GGA-PBE predicts that Ca2HfSnO6 (No. 87) has a cell volume V (20 atoms) of 261.7 Å³. PET-OMat-S (machine-learned potential) predicts that TiCuNiGa (No. 216) has a conventional cell volume of 209.7 Å³ and a number of formula units Z of 4. HSE gives Sr2Cr3As2O2 (I-4m2) a cell volume V of 311.1 Å³ and a number of formula units Z of 2. r²SCAN+rVV10 gives Zn5(CN2)4(OH)F (Imm2) a conventional cell volume (40 atoms) of 511.6 Å³ and a volume per atom of 12.79 Å³. rigid-ion Morse (force field) gives MnTiO3 (No. 62) (remark: not the ground state) a unit cell volume (20 atoms) of 211.1 Å³. r²SCAN predicts that BiBeO2F (No. 99) has a unit cell volume of 58.85 Å³, a number of atoms in the cell of 5 and a volume per atom of 11.77 Å³. r²SCAN gives CaSrTi2O6 (No. 25) a conventional cell volume of 118.2 Å³, a number of atoms in the cell of 10 and a volume per atom of 11.82 Å³. r²SCAN+rVV10 gives Ta4Mo3 (P6/mmm) a unit cell volume of 121.1 Å³ and a number of atoms in the cell of 7. GFN1-xTB (tight binding) gives ZrTi2SnS8 (C2/m) a unit cell volume of 461.0 Å³ and a number of formula units Z of 2. GGA-PBEsol gives Os6GeAs (No. 166) a conventional cell volume (hexagonal axes, Z = 3) of 347.5 Å³. Stillinger-Weber (force field) gives wurtzite CdSe a volume of the unit cell (4 atoms) of 110.7 Å³. MACE-MPA-0 (machine-learned potential) gives CaTaFe4 (F-43m) a unit cell volume of 350.3 Å³, a number of formula units Z of 4 and a volume per atom of 14.60 Å³. AM05 gives WMoN2 (No. 25) a unit cell volume of 40.04 Å³, a number of formula units Z of 1 and a volume per atom of 10.01 Å³. SG4 gives Y3InO (No. 221) a unit cell volume of 105.5 Å³ and a number of atoms in the cell of 5. r²SCAN gives Ca3TlAs (No. 63) a volume of the unit cell (20 atoms) of 636.8 Å³. GGA-PBE predicts that AuAsP2O7 (No. 5) has a unit cell volume (22 atoms) of 297.5 Å³ and a volume per atom of 13.52 Å³. r²SCAN+U predicts that IrV3O9 (C2/c) has a unit cell volume of 798.7 Å³, a number of atoms in the cell of 52 and a volume per atom of 15.36 Å³. GGA-PBEsol predicts that Sc3TlIn2Te6 (No. 12) has a cell volume of 704.9 Å³ and a number of formula units Z of 2. GGA-PBE gives CdO (No. 225) a unit cell volume of 109.4 Å³ and a number of atoms in the cell of 8. HSE predicts that stannite Cu2CdSnSe4 (I-42m) has a unit-cell volume of 397.2 Å³ and a number of atoms in the cell of 16. r²SCAN+rVV10 predicts that LiAgPdI6 (No. 15) has a unit cell volume (36 atoms) of 1145 Å³. rigid-ion Morse (force field) gives Mg3ZnO4 (C2/c) a volume of the conventional unit cell (32 atoms) of 301.0 Å³. PET-OMAD-S (machine-learned potential) gives In4Al3As4Sb3 (R3m) a unit-cell volume (hexagonal axes, Z = 3) of 1195 Å³ and a volume per atom of 28.46 Å³. GGA-PBE predicts that Hf2ZrTiO8 (No. 121) has a conventional cell volume of 267.6 Å³ and a number of formula units Z of 2. GGA-PBE gives vacancy-ordered double perovskite Rb2SnCl6 a unit cell volume of 1136 Å³ and a number of atoms in the cell of 36. r²SCAN gives In6S7 (P21/m) a unit cell volume of 609.2 Å³, a number of formula units Z of 2 and a volume per atom of 23.43 Å³. r²SCAN+rVV10 gives Sc4PdCu2Ga (R-3m) a unit cell volume (hexagonal axes, 24 atoms) of 419.2 Å³ and a volume per atom of 17.47 Å³. HSE06+D3 predicts that BeAl6O10 (No. 14) has a unit cell volume (Z = 8) of 1149 Å³. r²SCAN+U gives Cu3O2F2 (No. 14) a conventional cell volume (Z = 2) of 159.9 Å³. PET-OMat-S (machine-learned potential) predicts that WMoO6 (No. 85) has a cell volume of 225.8 Å³ and a number of formula units Z of 2. vdW-DF2 predicts that Hf5Pd (No. 65) has a unit cell volume (12 atoms) of 265.0 Å³. MACE-MPA-0 (machine-learned potential) gives LuAlSi2 (No. 164) a unit cell volume (8 atoms) of 149.4 Å³.